Compound & Symmetry & System & Functional & Remark & Result \\
\hline
Ag2In2Te3S & C2 & In vacancy & r²SCAN+rVV10 with HSE06 band edges & further charges may be stable & no-phonon line energy for hole trapping by the defect in charge state -3 0.81 eV; E_rel (h⁺ capture at q = -3) 0.13 eV; emission peak energy for radiative hole capture in charge state -3 0.68 eV; emission bandwidth at 300 K for hole capture by a center of charge -3 0.19 eV \\
Ru7Co & Fm-3m, No. 225 & +1.6% biaxial strain parallel to (001), zero out-of-plane strain & WC & - & density of states within about 0.2 eV of the Fermi energy 1.129 states/eV per atom \\
Mg2Cu & Fddd & (001) surface & r²SCAN & - & specific surface energy 1.08 J m⁻² \\
Cs2V3MoF12 & R-3m & - & HSE06 & - & calculated Eg 0.00 eV \\
C20H24Cd2Cl4N2O4 & P-1, No. 2 & - & r²SCAN+rVV10 shifted to the HSE06 gap & - & energy at which direct absorption first reaches 1 per micrometre 2.92 eV; calculated blueshift of the absorption onset from the bandgap 0.02 eV; energy at which direct absorption first reaches 10 per micrometre 2.94 eV; α_direct at λ = 589 nm 0.00 per μm; maximum theoretical PV efficiency for a 0.5-micrometer-thick absorber (direct absorption only) 2.9 % \\
V2MoGe & P42/mmc & - & r²SCAN & metallic, and in good metals electrons carry most of the heat & ratio of bulk to shear moduli (K/G) 1.87; vl 6.79 km/s; shear sound velocity 3.79 km/s; mean sound speed 4.22 km/s; Debye temperature TD 523 K; κph,min 1.4 W m-1 K-1 \\
SnVO2 & C2/m, No. 12 & - & r²SCAN+U & - & average phonon frequency ⟨ω⟩ 295 cm⁻¹; Debye characteristic temperature from the first moment of the phonon spectrum 566 K; largest gap in the phonon spectrum 0 cm⁻¹; zero-point vibrational energy (ZPVE) 54.9 meV atom⁻¹; isochoric specific heat capacity (298 K) 0.408 kJ/(kg K) \\
Nb2Al3 & P4/m, No. 83 & - & HSE06 & - & formation energy -0.41 eV per atom \\
Rb2ZnPt2O6 & C2/m & - & r²SCAN & - & effective mass of holes in the a direction 3.7 m₀; effective hole mass parallel to b 5.8 m₀; out-of-plane hole effective mass (⊥ ab) 20 m₀ \\
La2NbPt3Si4 & P-4m2, No. 115 & - & r²SCAN & - & bare plasma frequency ωpl 3.11 eV; Fermi velocity vF (rms) 4.53 ×10⁵ m/s; ρλ 27.2 ×10⁻¹⁶ Ω m²; minimum plasma energy ħω_p 1.05 eV; largest principal value of ωp 3.74 eV; product of bulk resistivity and mean free path (ρ0λ) along the optimal axis 19.1 ×10⁻¹⁶ Ω m² \\
Zn3Se2S & Cc, No. 9 & electrons & r²SCAN+SOC & - & thermoelectric power (TEP) at 300 K with doping of 1e+18 per cubic centimetre -252 uV/K; thermoelectric power (TEP) at 300 K with doping of 1e+19 per cubic centimetre -93 uV/K; thermoelectric power (TEP) at 300 K with doping of 1e+20 per cubic centimetre -25 uV/K \\
MnRhIrPt & Pmmm & - & r²SCAN & - & average Bader charge of Mn 1.04 e; average Bader charge of Rh -0.10 e; average Bader charge of Ir -0.40 e; average Bader charge of Pt -0.54 e \\
InAl4SbAs4 & Imm2, No. 44 & - & PBEsol & - & lowest zone-center optical phonon frequency (negative if imaginary) 49.90 cm⁻¹ \\
CsBiO2 & C2/c & - & r²SCAN & - & number of 5p electrons per cesium atom in filled states 5.9; normalized first moment of the occupied Cs 5p projected density of states about the VBM -7.49 eV; number of 6s electrons per bismuth atom in filled states 1.5; normalized first moment of the occupied Bi 6s projected density of states about the VBM -8.50 eV; number of 6p electrons per bismuth atom in filled states 1.6; normalized first moment of the occupied Bi 6p projected density of states about the VBM -2.84 eV \\
Ta2Cu3 & P4/nmm & - & PET-OMat-S (machine-learned potential) & - & cell volume per atom 14.5 A^3/atom \\
Cs3Ca2H7 & I4/mmm, No. 139 & - & r²SCAN & - & energy separation between the two highest valence bands 0.01 eV \\